Simulation summary

At the r2SCAN+rVV10 level, Bi5 Te1 Y6 (space group C2/m) shows a states at Fermi level with spin-orbit coupling of 0.22 per eV per atom.

According to r2SCAN with spin–orbit coupling, Ni14 P1 Si1 (space group P4/mmm) has a spin magnetisation of 0.51 T.

According to r²SCAN, Mg3 Pd1 Y3 Zn2 (space group P-62m) has an interband ε2 (0.5 eV) of 70, an interband ε2 (0.75 eV) of 39, an interband ε2 (1 eV) of 30, an interband ε2 (1.25 eV) of 19, an interband ε2 (1.5 eV) of 20 and an interband ε2 (2 eV) of 19.

According to r²SCAN, In4 S2 Se1 Te3 (space group P1) (+1% biaxial strain in the (010) plane) has a lowest optical phonon at the zone centre (negative if imaginary) of 33.91 cm⁻¹.

According to mTASK, the (001) Al1 Au1 S2 surface (space group C2/c) (5.8 Å film) has a surface ionization energy of 6.11 eV.

According to r²SCAN, Cu4 Na2 S3 (space group C2/m) has a bulk modulus of 56 GPa.

According to r²SCAN, Ag5 Se4 Y1 (space group Immm) has an energy above hull of 66 meV/atom, a cohesive energy of 3.45 eV/atom and a density of 6.62 g/cm³.

According to HSE12s, TiZnAl (space group P63/mmc) has an elastic constant C44 of 93.82 GPa, a Poisson's ratio (Hill average) of 0.197, a longitudinal speed of sound in a polycrystal of 6.858 km/s, a transverse speed of sound in a polycrystal of 4.215 km/s and an elastic Debye temperature of 556.4 K.

At the r2SCAN+U level, La2 Mg1 Mn1 O6 (space group C2/m) shows an energy above hull of 0.0 meV/atom and a density of 6.45 g/cm³.

At the GGA-PBEsol level, As2 Cd1 K4 (space group R-3m) shows a lowest optical phonon at the zone centre (negative if imaginary) of 37.28 cm⁻¹, a mean lattice thermal conductivity at 300 K of 0.970 W/(m K), a lattice thermal conductivity across the c axis at 300 K of 1.024 W/(m K), a lattice thermal conductivity along the c axis at 300 K of 0.861 W/(m K) and a mean lattice thermal conductivity at 300 K with a single isotope of each element of 0.973 W/(m K).

At the TM level, MoFe4Au (space group F-43m) (remark: doubtful) shows a density of states within about 0.2 eV of the Fermi level of 0.688 states/eV per atom, a spin polarisation near the Fermi level of 4.57 % and a largest spin moment on one atom of 1.864 μB.

According to r2SCAN+rVV10, glassy Zr24.3Si7.1Al2.4O66.3 (remark: a learned potential made the glass) has an electronic dielectric constant of 4.09 and a static dielectric constant of 17.8.

According to r2SCAN+rVV10, Ga1 I1 O6 Sn1 (space group P312) has a volume of 13.3 Å³/atom.

At the r2SCAN+U level, Hf1 Np1 O6 Sr2 (space group C2/m) shows a magnetic moment of 0.00 μB/atom.

According to r²SCAN, Ba3 Mg1 O4 (space group Pmc21) has a volume of 19.7 Å³/atom.

At the r2SCAN+U+rVV10 level, Ag6 Cl12 Ni1 (space group R-3) shows a volume of 22.2 Å³/atom.

According to r2SCAN+rVV10, As1 Ga1 (space group P42/mnm) (at 600 K) has a cubic forces at classical thermal displacements percent of harmonic of 25, a four phonon percent of heat carrying phonons scattering of 19 and a tunnelling percent of conductivity of 1.

At the r2SCAN+rVV10 level, BN (0001) [P63/mmc]/Si2N2O (010) [Cmc21] shows a work of separation of 0.405 J/m², a shortest distance across of 1.64 Å and an interface dipole of -0.543 eV.

According to r2SCANh, SrAg2SiS4 (space group I222) has a computed least direct gap of 2.23 eV, a density of 4.34 g/cm³ and an energy above competing phases of -16 meV/atom. Experiment gives SrAg2SiS4 (tetragonal, I-42m) a density of 4.379 g/cm³ (X-ray density).

According to r2SCAN+rVV10 shifted to the HSE06 gap, Cs2 Np3 Pb1 S8 (space group R3m) has a refractive index at 589 nm (across c) of 2.48 and a refractive index at 589 nm (along c) of 2.20.

At the r²SCAN level, YInSn2 (space group P4/mmm) (remark: metallic, and in good metals electrons carry most of the heat) shows a bulk over shear modulus of 2.81, a longitudinal sound speed of 3.59 km/s, a transverse sound speed of 1.76 km/s, a mean sound speed of 1.98 km/s, a Debye temperature of 200 K and a minimum lattice thermal conductivity of 0.46 W/(m K).

At the HSE06 with spin–orbit coupling level, the In0.75Al0.25As–In0.375Al0.625As0.6875Sb0.3125 heterointerface on GaSb(001) shows an electron barrier from the first layer into the second of 0.564 eV, a hole barrier from the first layer into the second of -0.119 eV, a computed first layer's gap of 0.631 eV and a computed second layer's gap of 1.077 eV.

At the r²SCAN level, F2 H1 Li3 (space group Immm) shows a formation energy of -2.25 eV/atom.

According to r²SCAN, CaSi (space group P212121) has a nearest neighbours (Si–Si) of 2.45 Å and a nearest neighbours (Ca–Si) of 2.97 Å.